Calculated properties

At the r2SCAN meta-GGA level, tetragonal Na2LiTaS4 (#121) shows an E_form of -1.31 eV per atom.

At the r2SCAN meta-GGA level, NaCrF3 perovskite shows an E_form of -2.81 eV per atom.

According to r2SCAN meta-GGA, La2FeAs4 (Fmm2) has an E_form of -1.00 eV per atom.

According to r2SCAN+rVV10, orthorhombic RbAgO2 (#47) has an E_form of -0.79 eV per atom.

At the r2SCAN meta-GGA level, monoclinic Cr5Te8 (#10) shows an E_form of -0.39 eV per atom.

According to DFT (PBEsol), monoclinic Tb6OsIr (#11) has an E_form of -0.37 eV per atom.

According to revPBE, trigonal ordered Mg0.5Zn0.5O (#156) has an E_form of -1.96 eV per atom.

At the DFT (PBE) level, calcite-type LuBO3 shows an E_form of -3.05 eV per atom.

According to r2SCAN meta-GGA, inverse perovskite La3InN has an E_form of -1.08 eV per atom.

According to r2SCAN meta-GGA, hexagonal LaPd2 (#191) has an E_form of -0.78 eV per atom.

According to r2SCAN meta-GGA, monoclinic SbOI (#4) has an E_form of -0.93 eV per atom.

According to r2SCAN+rVV10, trigonal Li2BaEuSb2 (#164) has an E_form of -1.13 eV per atom.